CdAt₂ (I4̄2d) / hybrid DFT (HSE06) / c13 5.05 GPa / c33 10.11 GPa / c44 5.59 GPa / Poisson's ratio (Voigt–Reuss–Hill average) 0.229 / polycrystalline longitudinal sound velocity 1.220 km s⁻¹ / S-wave velocity of the polycrystalline material 0.723 km s⁻¹
Fe4Rh5Au (P4/mmm) / DFT (r2SCAN) / intraband plasma frequency 5.02 eV / root mean square (RMS) electron velocity on the Fermi surface 5.42 ×10⁵ m/s / product of resistivity and mean free path 14.7 ×10⁻¹⁶ Ω m² / minimum unscreened plasma frequency 4.21 eV / ħω_p (max) 5.38 eV / ρλ product along the best axis 11.9 ×10⁻¹⁶ Ω m²
YRh₂PtB (P4/mmm), in the LaRh₂PtB lattice / optB88-vdW / near-Fermi-level density of states (DOS, window half-width ≈ 0.2 eV) 0.074 states/eV per atom
CaMg₂Pt₃ (P4/mmm), in the CaMg₂Au₃ lattice / HSE12 (remark: without LO-TO splitting) / highest optical phonon frequency at Γ 246 cm^-1
Y₂Cu₇Al₁₂ (P3̄) / DFT (r2SCAN) / real part of the dielectric constant at a wavelength of 633 nm -11 / ε″(633 nm) 32
MgPdPt2O6 (Cmmm), Fe on Mg's site / hybrid DFT (HSE06) / charge-state transition level (+1/0) referenced to the VBM 0.52 eV / charge-state transition level (+1/0) under the CBM 1.65 eV
KPu₂S₆ (Immm) / DFT (r2SCAN) / average volume per atom 25 Å³ per atom
SmCuS₂ (P2₁/c), (001) surface, terminated by half a plane of S over Cu, from the bulk band edges / DFT (r2SCAN) (remark: 4f levels left out) / E_vac − E_CBM 3.9 eV
InAl₂NP₂ (P3m1) / MN15-L / electron effective mass m* 0.13 mₑ
Zr₁₈Co₅Sn₄ (Pm) / DFT (r2SCAN) / μ_0M 0.076 T / DOS spin polarization at E_F 11 %
As2S2Se (R3m), -1% biaxial strain in the (0001) plane / r²SCAN+D3(BJ) / directional harmonic mean hole mass ⟨1/m_h*⟩⁻¹ 1.189 mₑ / total energy per atom referenced to zero strain 2.105 meV atom⁻¹ / average in-plane stress (tensile positive) -1.571 GPa
Ni₂Rh₆Pt (C2/m) / DFT (r2SCAN) / average net Bader charge per Ni atom 0.29 e / average net Bader charge per Rh atom -0.04 e / average net Bader charge per Pt atom -0.36 e